Calculated properties

Crystal & Symmetry & Functional & Result \\
\hline
ZrMnGa$_{5}$ & P4/mmm, #123 & r²SCAN & energy above hull 33 meV/atom; cohesive energy 3.65 eV/atom; states at Fermi level 0.27 per eV per atom; unenhanced Sommerfeld coefficient 4.48 mJ/(mol K²); density 7.06 g/cm³ \\
Mg$_{6}$PtAu$_{12}$ & R$\bar{3}$, #148 & r²SCAN & energy above hull 60 meV/atom; cohesive energy 3.43 eV/atom; states at Fermi level 0.27 per eV per atom; unenhanced Sommerfeld coefficient 12.2 mJ/(mol K²); density 13.28 g/cm³; formation energy with spin-orbit coupling -0.433 eV/atom \\
V$_{9}$O$_{17}$ & P$\bar{1}$, #2 & r²SCAN & energy above hull 3 meV/atom; cohesive energy 6.13 eV/atom; states at Fermi level 0.27 per eV per atom; unenhanced Sommerfeld coefficient 16.1 mJ/(mol K²); density 4.71 g/cm³ \\
Co$_{5}$NiIr$_{6}$ & Immm, #71 & r²SCAN & energy above hull 67 meV/atom; cohesive energy 5.86 eV/atom; states at Fermi level 0.76 per eV per atom; unenhanced Sommerfeld coefficient 21.4 mJ/(mol K²); density 16.5 g/cm³; formation energy with spin-orbit coupling 0.050 eV/atom \\
ScCrRh$_{2}$ & P4/mmm, #123 & r²SCAN & energy above hull 25 meV/atom; cohesive energy 5.19 eV/atom; states at Fermi level 0.65 per eV per atom; unenhanced Sommerfeld coefficient 6.12 mJ/(mol K²); density 8.28 g/cm³ \\
Cs2MnTe3 & Cmcm & r2SCAN+rVV10 & energy above hull 85 meV/atom; cohesive energy 2.98 eV/atom; states at Fermi level 0.50 per eV per atom; unenhanced Sommerfeld coefficient 7.08 mJ/(mol K²); density 4.77 g/cm³; formation energy with spin-orbit coupling -0.893 eV/atom \\
Pd2PtBi4 & R-3m & r²SCAN & energy above hull 66 meV/atom; cohesive energy 3.51 eV/atom; states at Fermi level 0.51 per eV per atom; unenhanced Sommerfeld coefficient 8.40 mJ/(mol K²); density 12.15 g/cm³; formation energy with spin-orbit coupling -0.157 eV/atom \\
NiAuGe2 & P-3m1 & r²SCAN & energy above hull 42 meV/atom; cohesive energy 4.05 eV/atom; states at Fermi level 0.41 per eV per atom; unenhanced Sommerfeld coefficient 3.88 mJ/(mol K²); density 10.28 g/cm³; formation energy with spin-orbit coupling -0.099 eV/atom \\